Simulation summary

- KSnHI2 (P21/m): vdW-DF2 unit cell volume 374.6 Å³, number of formula units Z 2
- Ra2Ba3Pb2Te4 (R-3m): optB86b-vdW unit cell volume (hexagonal axes, 33 atoms) 1400 Å³
- HgBi2TiO6 (#99): PBE+D3(BJ) unit cell volume (10 atoms) 152.6 Å³
- Ta3Nb3In2 (I4mm): DFT (PBEsol) unit cell volume 293.6 Å³, number of atoms in the cell 16
- ordered In0.375Al0.625As (#5): HSE06 hybrid DFT unit cell volume 793.3 Å³, number of atoms in the cell 32
- Ho3Pa3Hf2O16 (#229): HSE06 hybrid DFT unit cell volume 1169 Å³, number of atoms in the cell 96
- ScZrAl (I4mm): DFT (PBEsol) unit cell volume (Z = 2) 122.0 Å³
- Tl2BaPbCl6 (#14): r2SCAN+rVV10 unit cell volume (20 atoms) 644.4 Å³